Simulation summary

crystal; symmetry; case; theory; remark; result
In₂Cu₄MnMg; P4/mmm; -; r²SCAN; -; "plasma energy 6.37 eV; root mean square (RMS) electron velocity on the Fermi surface 9.71 ×10⁵ m/s; resistivity–mean free path product (ρλ) 12.8 ×10⁻¹⁶ Ω m²; ħω_p,min 5.84 eV; max. plasma freq. 6.63 eV; ρλ along the most favorable axis 11.9 ×10⁻¹⁶ Ω m²"
PdNa₂Cl₄; P4/ncc; -; r2SCAN with spin–orbit coupling; -; "spin splitting ΔEVB 0.00 meV; valence-band spin-splitting coefficient α 0.00 eV Å; conduction band spin-splitting energy 0.00 meV; linear spin-splitting coefficient of the conduction band 0.00 eV Å"
Y6GeTe3Se2; C2/m; I substituting for Te (site 1 of 2), 1 in 9; r²SCAN; -; density of states within about 0.4 eV of the Fermi energy 0.397 states/eV per atom
AuCu₂F₆; C2/c; -; r²SCAN; -; energy separation to the next valence band of the same spin 0.67 eV
In0.9375Ga0.0625Sb/In0.375Ga0.625Sb on In0.6875Al0.3125Sb(110); -; -; HSE06 with spin–orbit coupling; a layer has next to no gap; "conduction-band edge of In₀.₃₇₅Ga₀.₆₂₅Sb above that of In₀.₉₃₇₅Ga₀.₀₆₂₅Sb -0.212 eV; calculated band gap Eg of In₀.₃₇₅Ga₀.₆₂₅Sb -0.105 eV"
BeZnSe₂; I4̄2d; Zn_Se; HSE; -; "(+2/+1) defect level above the top of the valence band 1.58 eV; (+2/+1) defect level below the bottom of the conduction band 2.03 eV; (+1/0) defect level above the top of the valence band 1.90 eV; donor ionization energy (+1/0) 1.71 eV; acceptor ionization energy (0/-1) 2.53 eV; (0/-1) defect level below the bottom of the conduction band 1.08 eV"
C₁₂H₉Cl₂N₅OZn₂; C2/c; -; HSE; -; "calculated minimum direct energy gap 4.24 eV; calculated band gap including spin-orbit coupling 4.22 eV"
CsHSi₂O₅; Pnma; valence-band holes; HSE06 with spin–orbit coupling; The holes are so heavy that they may hop rather than move in bands, which the calculation assumes; maximum power factor per unit relaxation time (PF/τ) at 300 K 8.3 ×10¹⁰ W/(m K² s)
Ni₅Nb; P6̄2m; -; vdW-DF-cx; -; density of states within about 0.2 eV of the Fermi energy 0.841 states/eV per atom
GaInPbF₆; P312; -; r²SCAN; -; "electron effective mass for density of states calculations 5.7 m_0; conduction band effective density of states Nc at 300 K 3.4e+20 cm⁻³; gap to the next-higher conduction band 0.80 eV; effective mass of holes 2.0 m_0; valence-band density-of-states effective mass 2.8 m_0; Nv at 300 K 1.2e+20 cm⁻³"
PtNi2Cu3; R-3m; (0001) surface, 6.3 Å film; r2SCAN+rVV10; doubtful; magnetic moment 0.31 μB/atom
Ti₂Sc₂PN₃; P6₃/mmc; -; GGA-PBEsol; -; compression modulus 213 GPa
sinoite (Si₂N₂O); -; V_N; HSE; "v_N(+3) can rearrange into a lower defect; v_N can rearrange into a lower defect; shallow levels aren't counted"; maximum stable charge 3 e
CuHf₅Sb₃; P6₃/mcm; -; r²SCAN; -; compression modulus 133 GPa
Pd₅Ba₂P₄; Fmmm; -; r²SCAN; -; "Fermi-level DOS projected onto Ba 5d orbitals (per eV per Ba atom) 0.26; Fermi-level DOS projected onto Pd 4d orbitals (per eV per Pd atom) 0.26; Fermi-level DOS projected onto P 3p orbitals (per eV per P atom) 0.51"
Na₂K₃CsSb₂; P3m1; -; HSE; -; "calculated minimum direct energy gap 0.96 eV; calculated band gap including spin-orbit coupling 0.79 eV; calculated direct gap Eg,dir with spin-orbit coupling included 0.79 eV"
WNiO₄; P2₁/c; -; r2SCAN+U shifted to the HSE06 gap; -; "calculated optical absorption onset relative to Eg 0.63 eV; direct absorption onset at α = 10 μm⁻¹ 3.35 eV; direct-transition absorption coefficient α(589 nm) 0.21 per μm; photovoltaic efficiency limit of a 0.5 μm film from direct optical transitions 12.2 %"
Zn₄Ca₈Ge₅Si₃O₂₈; P1; -; r²SCAN; -; calculated minimum direct energy gap 4.16 eV
RhAgK₂Br₆; P3̄m1; -; HSE; -; "calculated minimum direct energy gap 2.35 eV; calculated band gap including spin-orbit coupling 2.25 eV"
ThSrRb₂O₄; P2/m; -; r²SCAN; -; "electron effective mass for density of states calculations 0.56 m_0; conduction band effective density of states Nc at 300 K 1e+19 cm⁻³; gap to the next-higher conduction band 0.12 eV; effective mass of holes 2.0 m_0; valence-band density-of-states effective mass 3.7 m_0; Nv at 300 K 1.8e+20 cm⁻³"
SrLi₃P₂; C2/m; -; HSE; -; "calculated minimum direct energy gap 1.37 eV; calculated band gap including spin-orbit coupling 0.88 eV"
YSr₄Se₅; I4/m; -; rev-vdW-DF2; -; density of states within about 0.4 eV of the Fermi energy 0.275 states/eV per atom
Rh₃SbTe; Cmcm; -; r2SCAN+rVV10; the magnetic order is undecided; magnetic moment 0.06 μB/atom
Chevrel-phase Mo₆LaSe₈(112̄0) surface; -; -; the study of adsorption in HSE06+D4 (starting from r2SCAN's structures); -; HSE06+D4 adsorption energy of hydrogen -0.08 eV